r2SCAN+U predicts that KFe2Ge4O11(OH) [C2/m] has a crystal density of 4.85 g/cm³ and a signed distance to the hull of all other phases (positive above) of 27 meV/atom.